Q: What does GGA-PBEsol give for La3PtTe2 in I4/mmm?
A: The min. optical phonon freq. at Γ (imag. as negative) is 41.10 cm-1.

Q: What does PET-MAD-S 1.6 (machine-learned potential) give for Ba2Mg in I4/mmm (on the lattice of Ba2Al)?
A: The min. optical phonon freq. at Γ (imag. as negative) is 50.99 cm-1.

Q: What does HSE06 give for rhombohedral PdNiF6 in R-3, no. 148 (+0.75% [0001]/[11-20] shear strain)?
A: The min. optical phonon freq. at Γ (imag. as negative) is 138.1 cm-1.

Q: What does GGA-PBEsol give for trigonal CdZnSSe in P3m1, no. 156 (-2.4% (0001) biaxial strain)?
A: The min. optical phonon freq. at Γ (imag. as negative) is 25.34 cm-1.